Computed values

| formula | space group | case | functional | remark | result |
|---|---|---|---|---|---|
| In2Al2STe3 | P3m1 | +2% biaxial strain in the (0001) plane, other dimensions held | PBEsol+D3(BJ) | - | electron effective mass 0.17 electron masses |
| Ba$_{3}$FeO$_{9}$Ta$_{2}$ | C2/m | - | r2SCAN+U | - | formation energy -3.18 eV per atom |
| Ra3LaO4 | C2/m | - | DFT (PBEsol) | - | magnetic moment 0.00 μB per atom |
| Au$_{2}$K$_{2}$P$_{2}$Se$_{6}$ | C2/m | - | HSE06 + spin-orbit coupling | - | undoped carriers of each sign (900 K) 2.2e+15 per cm³ |
| BiInTl | P$\bar{6}$m2 | - | r2SCAN+rVV10 | - | electrons per atom (filled shells, Bi 6s) 1.8; band centre from the Fermi level (filled shells, Bi 6s) -10.70 eV; electrons per atom (filled shells, Bi 6p) 3.1; band centre from the Fermi level (filled shells, Bi 6p) -2.62 eV |
| 2H-WSe2 | P63/mmc | Se vacancy | hybrid DFT (HSE06) | shallow levels aren't counted | highest stable charge 0 e; lowest stable charge -1 e |
| MgNi | Pm$\bar{3}$m | - | DFT (r2SCAN) | - | colour CIELAB (L*) 79; colour CIELAB (a*) 1; colour CIELAB (b*) 13; colour CIELAB (C*) 13 |
| As$_{3}$Ca$_{2}$Zn$_{2}$ | C2/m | - | DFT (r2SCAN) | - | mean on site force constant (Ca) 70 N/m; mean on site force constant (Zn) 79 N/m; mean on site force constant (As) 115 N/m |